When Ca$_{2}$Pt$_{3}$InAl$_{4}$ (P$\bar{4}$m2) is calculated with r2SCAN meta-GGA, the L* is 85, the a* (CIELAB colour) is -1, the CIELAB b* is 7 and the C* is 7.
We ran r2SCAN+rVV10 on RhBi$_{3}$ (Im$\bar{3}$) and found that its L* is 82, its a* (CIELAB colour) is 1, its CIELAB b* is 1 and its C* is 1.
When Ca$_{2}$MgPt$_{4}$Sn$_{3}$ (P$\bar{4}$m2) is calculated with r2SCAN meta-GGA, the L* is 80, the a* (CIELAB colour) is 1, the CIELAB b* is 14 and the C* is 14.
When LaPtZnGe$_{2}$ (I$\bar{4}$m2) is calculated with r2SCAN meta-GGA, the L* is 76, the a* (CIELAB colour) is 0.00, the CIELAB b* is -1 and the C* is 1.
We ran r2SCAN+rVV10 on Y$_{8}$Ge$_{3}$AsTe$_{4}$ (R$\bar{3}$m) and found that its L* is 67, its a* (CIELAB colour) is 2, its CIELAB b* is 4 and its C* is 4.
We ran r2SCAN meta-GGA on Pa$_{2}$AsN$_{2}$ (P$\bar{3}$m1) and found that its L* is 73, its a* (CIELAB colour) is -3, its CIELAB b* is 3 and its C* is 4.
When Nb3CSe3 (P21/m) is calculated with r2SCAN meta-GGA, the L* is 74, the a* (CIELAB colour) is -1, the CIELAB b* is 11 and the C* is 11.
When Y$_{6}$Rh$_{5}$Ga (Immm) is calculated with r2SCAN meta-GGA, the L* is 70, the a* (CIELAB colour) is 11, the CIELAB b* is 6 and the C* is 13.
When Sr$_{2}$Sn$_{2}$As$_{2}$P (C2/m) is calculated with r2SCAN+rVV10, the L* is 67, the a* (CIELAB colour) is 0.00, the CIELAB b* is -3 and the C* is 3.
When BaNbS$_{4}$ (C2/c) is calculated with r2SCAN+rVV10, the L* is 56, the a* (CIELAB colour) is 3, the CIELAB b* is -2 and the C* is 3.
We ran r2SCAN meta-GGA on Sc8NSe3S3 (R-3m) and found that its L* is 74, its a* (CIELAB colour) is -3, its CIELAB b* is 22 and its C* is 22.
When AgAu$_{4}$ (Immm) is calculated with r2SCAN meta-GGA, the L* is 87, the a* (CIELAB colour) is 14, the CIELAB b* is 27 and the C* is 31.
When Zr$_{4}$CuAs (P4/mcc) is calculated with r2SCAN meta-GGA, the L* is 81, the a* (CIELAB colour) is -2, the CIELAB b* is 8 and the C* is 9.
When ordered Zr$_{2.5}$Ti$_{0.5}$In$_{2}$ (P4/mmm) is calculated with r2SCAN meta-GGA, the L* is 76, the a* (CIELAB colour) is -2, the CIELAB b* is 4 and the C* is 5.
When CuSb2 (P-3m1) is calculated with r2SCAN+rVV10, the L* is 92, the a* (CIELAB colour) is -1, the CIELAB b* is 3 and the C* is 3.
We ran r2SCAN meta-GGA on Cu$_{15}$Al$_{4}$Ge (P4/mmm) and found that its L* is 81, its a* (CIELAB colour) is 15, its CIELAB b* is 10 and its C* is 18.